## intermetallic ScAg2Al (Fm-3m, cubic)
DFT (PBE) results
cell volume (Z = 4): 288.6 Å³

## As2In4PSb (Pm, monoclinic)
DFT (PBE) results
cell volume: 243.7 Å³
number of atoms in the cell: 8

## intermetallic BaPt2Cu3 (P6/mmm, hexagonal)
PET-OMat-S (machine-learned potential) results
cell volume (Z = 1): 110.4 Å³
volume per atom: 18.40 Å³

## B1 yttrium antimonide
DFT (PBE) results
cell volume: 238.9 Å³
number of atoms in the cell: 8

## zirconium tin nitride (ZrSn5N8) (R-3m, rhombohedral)
DFT (PBEsol) results
cell volume (hexagonal axes, Z = 3): 558.1 Å³

## Ba2SSe3Sn2 (Pm, monoclinic)
r²SCAN+rVV10 results
cell volume (8 atoms): 241.4 Å³
volume per atom: 30.17 Å³

## intermetallic NbPd4 (I4/m, tetragonal)
hybrid DFT (HSE06) results
cell volume (10 atoms): 151.5 Å³
volume per atom: 15.15 Å³

## intermetallic Fe2Pt (P-3m1, trigonal)
HSE12 results
cell volume: 83.76 Å³
number of atoms in the cell: 6

## intermetallic Fe4CoPt5 (P4/mmm, tetragonal)
SevenNet-l3i5 (machine-learned potential) results
cell volume: 138.5 Å³
number of formula units Z: 1
volume per atom: 13.85 Å³

## intermetallic La2Ni4AuSn3 (P-4m2, tetragonal)
DFT (r2SCAN) results
cell volume: 199.6 Å³
number of formula units Z: 1
volume per atom: 19.96 Å³

## Ca2Au2CoNiP4 (C222)
HISS results
remark: doubtful: the cell isn't fully relaxed
cell volume: 333.8 Å³
number of formula units Z: 2

## F6SbSc (P4_2/mcm, tetragonal)
r²SCAN+rVV10 results
cell volume (16 atoms): 207.7 Å³

## titanium tantalum carbide (TiTaC2) (I4_1/amd, tetragonal)
DFT (r2SCAN) results
cell volume: 170.4 Å³
number of formula units Z: 4

## La2CdAl7 (P4mm)
DFT (PBEsol) results
cell volume: 211.6 Å³
number of formula units Z: 1
volume per atom: 21.16 Å³

## scandium silicide (Sc3Si5) (P-62m, hexagonal)
hybrid DFT (HSE06) results
cell volume (8 atoms): 132.9 Å³

## barium hafnium tantalum oxide (Ba2HfTaO6) (Fm-3m, cubic)
PET-OMAD-S (machine-learned potential) results
cell volume: 556.4 Å³
number of atoms in the cell: 40

## Br4DyGdH2 (P-6m2, hexagonal)
r²SCAN+rVV10 results
cell volume (Z = 1): 177.7 Å³

## BeGe2N4Zn (I-4, tetragonal)
r²SCAN+rVV10 results
cell volume (16 atoms): 163.5 Å³

## TaMoCo4Zn2 (P4/mmm)
DFT (r2SCAN) results
cell volume (Z = 1): 101.2 Å³

## cadmium mercury telluride (Cd2Hg3Te5) (R3m, rhombohedral)
DFT (r2SCAN) results
cell volume (hexagonal axes, 30 atoms): 1062 Å³
volume per atom: 35.40 Å³

## strontium calcium oxide (SrCaO2) (R-3m, rhombohedral)
DFT (r2SCAN) results
cell volume (hexagonal axes): 185.2 Å³
number of formula units Z: 3

## NiAs-type NbS (P63/mmc)
r²SCAN+rVV10 results
cell volume: 61.96 Å³
number of atoms in the cell: 4

## PSb (R3m, rhombohedral)
DFT (PBE) results
cell volume (hexagonal axes, 6 atoms): 145.2 Å³
volume per atom: 24.20 Å³

## rutile-type zirconium dioxide
RPBE results
cell volume: 79.80 Å³
number of atoms in the cell: 6
volume per atom: 13.30 Å³

## intermetallic Ba6Pt2Ag (R3, rhombohedral)
DFT (r2SCAN) results
cell volume (hexagonal axes, Z = 3): 1265 Å³

## indium gallium aluminum arsenide (In2Ga2AlAs5) (Cm, monoclinic)
SevenNet-l3i5 (machine-learned potential) results
cell volume: 520.6 Å³
number of atoms in the cell: 20

## Cl2Cs2F3Zn (Cmmm, orthorhombic)
DFT (PBEsol) results
cell volume: 354.1 Å³
number of atoms in the cell: 16

## hafnium zirconium germanide (HfZrGe) (P-62m, hexagonal)
DFT (r2SCAN) results
cell volume: 178.8 Å³
number of atoms in the cell: 9

## intermetallic V5Cr (Cmmm, orthorhombic)
MACE-MPA-0 (machine-learned potential) results
cell volume: 155.1 Å³
number of formula units Z: 2

## C2MgO6Tl2 (R-3, rhombohedral)
r²SCAN+rVV10 results
cell volume (hexagonal axes): 471.2 Å³
number of formula units Z: 3

## InAlGa2O6 (R3)
DFT (PBE) results
cell volume (hexagonal axes): 315.3 Å³
number of formula units Z: 3

## copper cadmium hafnium selenide (Cu2CdHfSe4) (Aem2, orthorhombic)
SevenNet-0 (machine-learned potential) results
cell volume: 813.7 Å³
number of atoms in the cell: 32